Computed values

compound & space group & functional & remark & result \\
\hline
trigonal Ag$_2$CaBaP$_2$ & P-3m1, trigonal & DFT-PBEsol & - & unit cell volume 134.5 Å³; number of formula units Z 1 \\
cubic PtAsS & P2$_1$3, cubic & DFT-r2SCAN & - & unit cell volume (Z = 4) 214.8 Å³ \\
orthorhombic GaCu$_5$ & Cmmm, orthorhombic & SevenNet-0 (machine-learned potential) & - & cell volume 148.0 Å³; number of atoms in the cell 12; volume per atom 12.33 Å³ \\
ilmenite cobalt titanate & - & revPBE+D3 & D3 may have made this false & volume of the conventional unit cell (hexagonal axes, Z = 6) 310.2 Å³ \\
monoclinic PaCuBa$_3$S$_6$ & Cc, monoclinic & r²SCAN+rVV10 & - & cell volume 1210 Å³; number of formula units Z 4 \\
orthorhombic Sn$_3$Te$_2$Se & Pnma, orthorhombic & r²SCAN+rVV10 & - & unit cell volume 734.9 Å³; number of atoms in the cell 24 \\
TiZrGe2Si2 & F222 & DFT-r2SCAN & - & volume of the conventional unit cell 388.6 Å³; number of atoms in the cell 24 \\
trigonal SiH & P-3m1, trigonal & DFT-PBE & - & unit cell volume 79.76 Å³; number of formula units Z 2; volume per atom 19.94 Å³ \\
MoNb5N6 & P-62m & DFT-PBEsol & - & cell volume 124.0 Å³; number of formula units Z 1; volume per atom 10.33 Å³ \\
hexagonal AuMg$_3$ & P6$_3$/mmc, hexagonal & PET-MAD-S 1.6 (machine-learned potential) & - & cell volume V 151.8 Å³; number of formula units Z 2 \\
rhombohedral Al$_2$PbSr$_2$O$_3$ & R32, rhombohedral & r²SCANh & - & volume of the conventional unit cell (hexagonal axes) 476.9 Å³; number of formula units Z 3; volume per atom 19.87 Å³ \\
orthorhombic Al$_3$Zr$_5$C$_2$ & Pmmn, orthorhombic & DFT-r2SCAN & - & unit cell volume (40 atoms) 691.2 Å³ \\
tetragonal In$_4$AgNi & P4/mmm, tetragonal & BLYP & - & unit cell volume (Z = 1) 150.5 Å³ \\
hexagonal Pt$_3$EuCa$_2$P$_3$ & P-62m, hexagonal & DFT-PBE & - & unit cell volume 184.1 Å³; number of atoms in the cell 9 \\
zinc-blende mercury telluride & - & DFT (LDA) & - & conventional cell volume 265.5 Å³; number of atoms in the cell 8 \\
MgZn3Cl8 & Immm & PET-MAD-S 1.6+D3(BJ) (machine-learned potential) & - & volume of the conventional unit cell 499.7 Å³; number of atoms in the cell 24 \\